| crystal | space group | case | method | remark | result |
|---|---|---|---|---|---|
| Br8 Ir1 Pb2 | No. 2 | - | r²SCAN+rVV10 | - | magnetization M 0.00 μ_B/atom |
| Ca1 F7 V1 | No. 11 | electron transport | r²SCAN + SOC | The electrons are so heavy that they may hop rather than move in bands, which the calculation assumes | thermopower S with 1e+18 carriers/cm³ at 300 K -796 μV K⁻¹; thermopower S with 1e+19 carriers/cm³ at 300 K -598 μV K⁻¹; thermopower S with 1e+20 carriers/cm³ at 300 K -400 μV K⁻¹; thermopower S with 1e+21 carriers/cm³ at 300 K -210 μV K⁻¹ |
| In1 Mg1 Zn2 | No. 38 | - | r2SCAN | - | unscreened Drude plasma energy 8.15 eV; minimum Drude plasma frequency over polarization directions 6.62 eV; lowest plasmon energy ħω_pl 11.59 eV; −ε1/ε2 at 633 nm 0.99; solar absorptance at zero transmittance 19 %; T_lum (film thickness 10 nm) 11 % |
| Br9 Cu2 K3 Pd1 | No. 164 | - | r²SCAN+rVV10 | - | formation energy per atom -1.03 eV per atom |
| RhPS | Pbca | - | r²SCAN+rVV10 | - | average volume per atom 15.2 A^3/atom |
| Hf3 Ni1 Pt2 Zn3 | No. 189 | - | r2SCAN | - | unscreened Drude plasma energy 3.82 eV; minimum Drude plasma frequency over polarization directions 2.99 eV; lowest plasmon energy ħω_pl 14.56 eV; solar absorptance at zero transmittance 41 %; T_lum (film thickness 10 nm) 19 %; hyperbolic bandwidth 0.00 eV |
| Ba2 H6 Zn1 | No. 164 | -1.2% biaxial strain in the (0001) plane | r²SCAN+D4 | - | average volume per atom 12.9 A^3/atom |
| SrAu2SiS4 | I222 | - | r²SCAN+rVV10 | - | E_hull 54 meV atom⁻¹; crystal binding energy relative to isolated atoms 4.25 eV per atom; calculated density 5.75 g cm⁻³; spin-orbit-corrected formation energy per atom -0.907 eV per atom |
| tetragonal YOF | - | - | r2SCAN | - | hydrostatic pressure coefficient of the energy gap 27.2 meV/GPa; calculated volume deformation potential of the band gap aV -3.70 eV; bulk modulus 136 GPa |
| Hg1 Mg2 Te3 | No. 9 | - | QSGW | - | minimum direct band gap (QSGW) 2.84 eV |
| Tl2Mg2(SO4)3 | P213 | - | HSE06 | - | formation energy per atom -1.79 eV per atom |
| Bi1 Pd9 Sb2 | No. 123 | - | r2SCAN | - | partial DOS of Pd 4d states at EF per eV and Pd atom 0.69; partial DOS of Bi 6s states at EF per eV and Bi atom 0.069; partial DOS of Bi 6p states at EF per eV and Bi atom 1.13; partial DOS of Sb 5s states at EF per eV and Sb atom 0.058; partial DOS of Sb 5p states at EF per eV and Sb atom 1.06 |
| Ag1 Mg1 Sn2 Te4 | No. 10 | (001) face, a half layer of MgSn termination above Te | r²SCAN+rVV10 | - | γ_surf 0.55 J/m2 |
| Ba2 O6 Ru1 Tb1 | No. 225 | - | r2SCAN | - | ΔE to next VB (same spin) 0.27 eV |
| Hf2 In1 P1 | No. 166 | - | r2SCAN | - | formation energy per atom -0.81 eV per atom |
| Mn2Rh2S5 | Pca21 | - | r²SCAN+rVV10 | - | calculated density 4.98 g cm⁻³; E_compound − E_competing phases 30 meV atom⁻¹; crystal binding energy relative to isolated atoms 4.59 eV per atom |